{"formula": "fluorite PuO2", "xc": "r2SCAN meta-GGA", "VB1–VB2 splitting in the spin channel of the VBM [eV]": 0.04}
{"formula": "Rb2MgMnCl6", "sg": "R-3m", "xc": "r2SCAN+U+rVV10", "VB1–VB2 splitting in the spin channel of the VBM [eV]": 0.07}
{"formula": "FrNpF6", "sg": "No. 148", "xc": "r2SCAN meta-GGA", "VB1–VB2 splitting in the spin channel of the VBM [eV]": 0.45, "absolute energy difference between the majority- and minority-spin VBMs [eV]": 2.57}
{"formula": "Ni2GaO2(BO3) ludwigite", "xc": "r2SCAN+U", "VB1–VB2 splitting in the spin channel of the VBM [eV]": 0.16}
{"formula": "MnTiTaO6", "sg": "P42nm", "xc": "r2SCAN+U", "VB1–VB2 splitting in the spin channel of the VBM [eV]": 0.00}
{"formula": "Rb2CuCl4", "sg": "P4/mmm", "xc": "r2SCAN+rVV10", "VB1–VB2 splitting in the spin channel of the VBM [eV]": 0.53}
{"formula": "Tl2Sc2NpS6", "sg": "C2/m", "xc": "r2SCAN+rVV10", "VB1–VB2 splitting in the spin channel of the VBM [eV]": 0.01}
{"formula": "Tutton salt Cs2Cr(SO4)2·6H2O", "xc": "r2SCAN+U", "VB1–VB2 splitting in the spin channel of the VBM [eV]": 0.00}
{"formula": "HgNpCl3", "sg": "P-1", "xc": "r2SCAN+rVV10", "VB1–VB2 splitting in the spin channel of the VBM [eV]": 0.00}
{"formula": "KLaPuCl6", "sg": "No. 163", "xc": "r2SCAN+rVV10", "VB1–VB2 splitting in the spin channel of the VBM [eV]": 0.00}
{"formula": "Sr2Ni(BO3)2", "sg": "C2/m", "xc": "r2SCAN+U", "VB1–VB2 splitting in the spin channel of the VBM [eV]": 0.01}
{"formula": "K3Ca2US6", "sg": "No. 12", "xc": "r2SCAN+rVV10", "VB1–VB2 splitting in the spin channel of the VBM [eV]": 0.67, "absolute energy difference between the majority- and minority-spin VBMs [eV]": 0.72}
{"formula": "NaTlRuCl6", "sg": "No. 5", "xc": "r2SCAN+rVV10", "VB1–VB2 splitting in the spin channel of the VBM [eV]": 0.02}
{"formula": "LaMg2CrH8", "sg": "No. 164", "xc": "r2SCAN meta-GGA", "VB1–VB2 splitting in the spin channel of the VBM [eV]": 0.57}
{"formula": "Rb3CuMn2Cl9", "sg": "No. 12", "xc": "r2SCAN+U", "VB1–VB2 splitting in the spin channel of the VBM [eV]": 0.22}
{"formula": "Sr10Cu5WMo4O30", "sg": "No. 12", "xc": "r2SCAN meta-GGA", "VB1–VB2 splitting in the spin channel of the VBM [eV]": 0.00}
{"formula": "Na3Co3MnO8", "sg": "No. 166", "xc": "r2SCAN+U", "VB1–VB2 splitting in the spin channel of the VBM [eV]": 0.00}
{"formula": "Ba4La2Cu6O13", "sg": "No. 69", "xc": "r2SCAN meta-GGA", "VB1–VB2 splitting in the spin channel of the VBM [eV]": 0.03}
{"formula": "Ba2GdMoO6", "sg": "C2/m", "xc": "r2SCAN+U", "VB1–VB2 splitting in the spin channel of the VBM [eV]": 1.55}
{"formula": "CsAgInF6", "sg": "Imma", "xc": "r2SCAN meta-GGA", "VB1–VB2 splitting in the spin channel of the VBM [eV]": 0.25}
{"formula": "Rb3MnSc3S8", "sg": "R-3m", "xc": "r2SCAN+rVV10", "VB1–VB2 splitting in the spin channel of the VBM [eV]": 0.00}
{"formula": "Na2MnI2Cl2", "sg": "C2/m", "xc": "r2SCAN+U+rVV10", "VB1–VB2 splitting in the spin channel of the VBM [eV]": 0.21}
{"formula": "NiCo2F6", "sg": "P42/mnm", "xc": "r2SCAN+U", "VB1–VB2 splitting in the spin channel of the VBM [eV]": 0.00}
{"formula": "MnInF4", "sg": "P-1", "xc": "r2SCAN+U", "VB1–VB2 splitting in the spin channel of the VBM [eV]": 0.22}